## SrFeSi4O10 (P4/ncc)
HSE06 hybrid DFT results
sizes of the largest moments within atomic spheres (Fe): 3.46 μB

## K$_{4}$VCl$_{6}$ (P4/mnc)
HSE06 hybrid DFT results
sizes of the largest moments within atomic spheres (V): 2.49 μB

## Ba$_{2}$FeReO$_{6}$ (I4/mmm)
HSE06 hybrid DFT results
sizes of the largest moments within atomic spheres (Fe): 3.48 μB
sizes of the largest moments within atomic spheres (Re): 0.44 μB

## Mo$_{2}$O$_{3}$F (Cmcm)
HSE06 hybrid DFT results
sizes of the largest moments within atomic spheres (Mo): 1.51 μB

## CrSn$_{2}$V$_{3}$(PO$_{4}$)$_{6}$ (P1)
HSE06 hybrid DFT results
sizes of the largest moments within atomic spheres (Cr): 2.41 μB
sizes of the largest moments within atomic spheres (V): 1.54 μB

## Ca$_{2}$Fe(PO$_{4}$)$_{2}$·4H$_{2}$O (P-1)
HSE06 hybrid DFT results
sizes of the largest moments within atomic spheres (Fe): 3.45 μB

## BaMn$_{2}$CmO$_{5}$ (P4/mmm)
HSE06 hybrid DFT results
sizes of the largest moments within atomic spheres (Cm): 6.54 μB
sizes of the largest moments within atomic spheres (Mn): 3.73 μB

## NiBr$_{3}$ (R-3)
HSE06 hybrid DFT results
sizes of the largest moments within atomic spheres (Ni): 1.40 μB

## BaAgHgF$_{6}$ (P1)
HSE06 hybrid DFT results
sizes of the largest moments within atomic spheres (Ag): 0.61 μB
sizes of the largest moments within atomic spheres (F): 0.10 μB

## monoclinic strontium iron molybdate (C2/m)
HSE06 hybrid DFT results
sizes of the largest moments within atomic spheres (Fe): 3.99 μB
sizes of the largest moments within atomic spheres (Mo): 0.43 μB

## Ce$_{4}$MgTi$_{3}$O$_{12}$ (P-1)
HSE06 hybrid DFT results
sizes of the largest moments within atomic spheres (Ce): 0.95 μB
sizes of the largest moments within atomic spheres (Ti): 0.65 μB

## Ce$_{2}$AuS$_{4}$ (C2/m)
HSE06 hybrid DFT results
sizes of the largest moments within atomic spheres (Ce): 0.97 μB